formula & space group & case & theory & result \\
\hline
PtAg3 & C2/m & - & N12 & lowest zone-centre optic mode frequency (negative when imaginary) 78.29 cm^-1 \\
tetragonal GaNi2Pt & P4/mmm, #123 & - & DFT (PBEsol) & lowest zone-centre optic mode frequency (negative when imaginary) 115.7 cm^-1 \\
tetragonal MgNa2Se4Si & I-42m, #121 & - & DFT (PBEsol) & lowest zone-centre optic mode frequency (negative when imaginary) 80.10 cm^-1; one-third of the trace of the high-frequency dielectric tensor 5.820; polarization-averaged long-wavelength refractive index 2.412; double refraction (n_e − n_o) 0.150 \\
trigonal AlMoN4W2 & P3m1, #156 & - & PET-OMat-S (machine-learned potential) & lowest zone-centre optic mode frequency (negative when imaginary) 51.69 cm^-1 \\
rhombohedral LaNbO6Sr2 & R-3, #148 & - & r2SCAN+D3(BJ) & lowest zone-centre optic mode frequency (negative when imaginary) 61.65 cm^-1; one-third of the trace of the high-frequency dielectric tensor 4.288; polarization-averaged long-wavelength refractive index 2.071; double refraction (n_e − n_o) -0.021 \\
trigonal Se6Sn2Zr & P-3m1, #164 & - & HSE06+D3(BJ) & lowest zone-centre optic mode frequency (negative when imaginary) 24.97 cm^-1 \\
tetragonal ordered Ir3Si0.5Ge0.5 & I-42m, #121 & +0.75% uniaxial strain along [001] & DFT (PBEsol) & lowest zone-centre optic mode frequency (negative when imaginary) 66.88 cm^-1 \\
tetragonal In3Zr & I4/mmm, #139 & +1.2% biaxial strain in the (001) plane & DFT-LDA & lowest zone-centre optic mode frequency (negative when imaginary) 76.84 cm^-1 \\